When L21 Co<sub>2</sub>FeSi (110) covered by cubic Co<sub>2</sub>MnSi (110) is calculated with r²SCAN+rVV10, the minimum atom–atom distance between film and substrate is 2.44 angstrom and the contact potential difference is -0.165 eV.

We ran r²SCAN+rVV10 on P41212 SiO2(001) on F-43m ZnS(100) and found that its minimum atom–atom distance between film and substrate is 1.85 angstrom.

When cubic GaAs (100) covered by cubic perovskite KMgH<sub>3</sub> (100), coincidence cell 2 is calculated with r²SCAN+rVV10, the minimum atom–atom distance between film and substrate is 1.59 angstrom and the interface dipole is -2.95 eV.

When Fm-3m MgO(100) on P4mm PbTiO3(210) is calculated with r²SCAN+rVV10, the minimum atom–atom distance between film and substrate is 1.98 angstrom and the interface dipole is -0.895 eV.

We ran r²SCAN+rVV10 on anti-K2NiF4-type Ca<sub>4</sub>P<sub>2</sub>O (001) covered by tetragonal MoSi<sub>2</sub> (001) and found that its minimum atom–atom distance between film and substrate is 2.51 angstrom and its interface dipole is 2.35 eV.

We ran r²SCAN+rVV10 on trigonal SrZn<sub>2</sub>As<sub>2</sub> (0001) covered by hexagonal Ru (0001) and found that its minimum atom–atom distance between film and substrate is 2.45 angstrom and its interface dipole is 1.15 eV.

We ran r²SCAN+rVV10 on tetragonal TaP (001) covered by body-centered cubic Na (100) and found that its minimum atom–atom distance between film and substrate is 3.11 angstrom and its contact potential difference is -1.85 eV.

When cubic BN (110) covered by cubic PtAl (100) is calculated with r²SCAN+rVV10, the minimum atom–atom distance between film and substrate is 1.89 angstrom and the interface dipole is -0.83 eV.

When cubic SrTiO<sub>3</sub> (110) covered by tetragonal Nb<sub>3</sub>Si<sub>2</sub> (110) is calculated with r²SCAN+rVV10, the minimum atom–atom distance between film and substrate is 1.67 angstrom and the interface dipole is 0.72 eV.

When cubic SnTe (100) covered by α-Co<sub>2</sub>Si (100) is calculated with r²SCAN+rVV10, the minimum atom–atom distance between film and substrate is 2.45 angstrom and the interface dipole is -0.26 eV.

When cubic BAs (100) covered by trigonal Ta<sub>2</sub>C (10-10), coincidence cell 2 is calculated with r²SCAN+rVV10, the minimum atom–atom distance between film and substrate is 2.28 angstrom.

When Fm-3m ThN(110) on Ia-3 In2O3(110) is calculated with r²SCAN+rVV10, the minimum atom–atom distance between film and substrate is 2.16 angstrom and the interface dipole is -0.84 eV.

When zircon-type ZrSiO<sub>4</sub> (110) covered by cubic TiN (100) is calculated with r²SCAN+rVV10, the minimum atom–atom distance between film and substrate is 2.14 angstrom and the interface dipole is -1.16 eV.

When cubic Ca<sub>3</sub>SnO (110) covered by orthorhombic V<sub>2</sub>C (010) is calculated with r²SCAN+rVV10, the minimum atom–atom distance between film and substrate is 2.33 angstrom and the interface dipole is 1.62 eV.

We ran r²SCAN+rVV10 on cubic Ge (110) covered by cubic Cu<sub>3</sub>TaS<sub>4</sub> (110) and found that its minimum atom–atom distance between film and substrate is 2.35 angstrom.

We ran r²SCAN+rVV10 on B1 MgO (100) covered by orthorhombic Ir<sub>3</sub>Si<sub>4</sub> (100) and found that its minimum atom–atom distance between film and substrate is 1.81 angstrom and its interface dipole is 2.93 eV.

We ran r²SCAN+rVV10 on SiO<sub>2</sub> (101) [P4<sub>1</sub>2<sub>1</sub>2] covered by tetragonal Ta<sub>3</sub>B<sub>2</sub> (110) and found that its minimum atom–atom distance between film and substrate is 2.15 angstrom and its interface dipole is -1.38 eV.

When orthorhombic MgB<sub>7</sub> (011) covered by trigonal SiO<sub>2</sub> (10-10) is calculated with r²SCAN+rVV10, the minimum atom–atom distance between film and substrate is 1.45 angstrom.

When monoclinic ZrSe<sub>3</sub> (001) covered by bcc Cr (100) is calculated with r²SCAN+rVV10, the minimum atom–atom distance between film and substrate is 2.40 angstrom and the interface dipole is -1.14 eV.

We ran r²SCAN+rVV10 on P-31m Ta2N(10-10) on P63mc AlN(11-20) and found that its minimum atom–atom distance between film and substrate is 2.06 angstrom and its interface dipole is 0.137 eV.

When P63/m Si3N4(10-10) on Fd-3m Si(100), fit 2 is calculated with r²SCAN+rVV10, the minimum atom–atom distance between film and substrate is 1.82 angstrom.

We ran r²SCAN+rVV10 on tetragonal SnO<sub>2</sub> (100) covered by pyrite CuS<sub>2</sub> (110) and found that its minimum atom–atom distance between film and substrate is 2.05 angstrom and its interface dipole is -0.88 eV.

We ran r²SCAN+rVV10 on orthorhombic In<sub>4</sub>Te<sub>3</sub> (010) covered by tetragonal CoGa<sub>3</sub> (001) and found that its minimum atom–atom distance between film and substrate is 2.56 angstrom and its interface dipole is 0.35 eV.

We ran r²SCAN+rVV10 on Pnma Cr3C2(101) on P42/mnm GeO2(110) and found that its minimum atom–atom distance between film and substrate is 1.94 angstrom and its interface dipole is -0.95 eV.

When cubic ZnAl<sub>2</sub>O<sub>4</sub> (110) covered by α-Al (110) is calculated with r²SCAN+rVV10, the minimum atom–atom distance between film and substrate is 1.73 angstrom and the interface dipole is -0.656 eV.

When Fm-3m TaN(100) on P-421m BaSe3(100) is calculated with r²SCAN+rVV10, the minimum atom–atom distance between film and substrate is 2.48 angstrom and the interface dipole is -1.48 eV.

We ran r²SCAN+rVV10 on rhombohedral CuRhO<sub>2</sub> (10-14) covered by orthorhombic Pd<sub>3</sub>S (001) and found that its minimum atom–atom distance between film and substrate is 1.61 angstrom.

When cubic BaZrO<sub>3</sub> (100) covered by cubic TiN (100) is calculated with r²SCAN+rVV10, the minimum atom–atom distance between film and substrate is 2.16 angstrom and the interface dipole is 0.604 eV.

When cubic Ge (111) covered by SiO<sub>2</sub> (001) [I-42d] is calculated with r²SCAN+rVV10, the minimum atom–atom distance between film and substrate is 1.80 angstrom.

When I41md NbP(001) on Cmce Bi2TeO6(010) is calculated with r²SCAN+rVV10, the minimum atom–atom distance between film and substrate is 1.97 angstrom.

When cubic CaO (100) covered by cubic LaPb<sub>3</sub> (110), coincidence cell 2 is calculated with r²SCAN+rVV10, the minimum atom–atom distance between film and substrate is 2.46 angstrom and the interface dipole is 1.87 eV.

When α-BaCu<sub>2</sub>Se<sub>2</sub> (100) covered by cubic ScAs (100) is calculated with r²SCAN+rVV10, the minimum atom–atom distance between film and substrate is 2.32 angstrom and the interface dipole is -0.331 eV.